Within HSE, V2TaBaO8 in P1 is found to have a calculated E_gap of 1.87 eV. La6Fe9Al5 in I4/mcm was studied in r²SCAN, where its shortest Fe–Fe bond length equals 2.45 Å, its shortest Fe–Al distance equals 2.57 Å, its shortest La–Fe distance equals 3.20 Å and its shortest La–Al distance equals 3.33 Å.